DFT results

formula & space group & functional & remark & result \\
\hline
InICl$_{2}$ & C2/m, No. 12 & r2SCAN+rVV10 & - & energy per unit area required to peel a layer from the bulk 11.4 meV/Å^2; layer exfoliation energy (ΔE$_{exf}$) 56 meV atom⁻¹; depth of the monolayer valence band maximum below the vacuum level 7.35 eV \\
La$_{7}$GaBi$_{2}$N$_{2}$ & I4/mmm, No. 139 & r2SCAN+rVV10 & - & La 5d partial density of states at the Fermi level per eV per La atom 0.85; La 4f partial density of states at the Fermi level per eV per La atom 0.11; Ga 4s partial density of states at the Fermi level per eV per Ga atom 0.006; Ga 4p partial density of states at the Fermi level per eV per Ga atom 0.35; Bi 6s partial density of states at the Fermi level per eV per Bi atom 0.007; Bi 6p partial density of states at the Fermi level per eV per Bi atom 0.14 \\
Ca$_{5}$As$_{4}$ & Cmce, No. 64 & r2SCAN + spin-orbit coupling & The undoped crystal's own electrons and holes change the coefficient by 10 μV/K or more up to 10¹⁹ per cm³ at 600 K and up to 10²⁰ at 900 K, and the second set's often at heavier doping and lower temperature too. Those values, of which some even have their sign reversed, hang on the gap, and on giving electrons and holes the same relaxation time. r2SCAN usually makes a gap too narrow. HSE06 gives these bands a gap of 0.80 eV & relaxation-time-normalized electrical conductivity of the undoped crystal parallel to the c axis at room temperature 0.00091 ×10¹⁸ per Ω m s; relaxation-time-normalized electrical conductivity of the undoped crystal parallel to the c axis at 600 K 0.23 ×10¹⁸ per Ω m s; relaxation-time-normalized electrical conductivity of the undoped crystal parallel to the c axis at 900 K 1.7 ×10¹⁸ per Ω m s \\
KV(CO$_{3}$)$_{2}$ & P$\bar{1}$, No. 2 & r2SCAN+U & - & calculated E$_{g}$ (direct) 1.63 eV \\